r2SCAN+rVV10 predicts that Ca4Bi2O (P21/m) has a heat of formation of -1.66 eV atom⁻¹.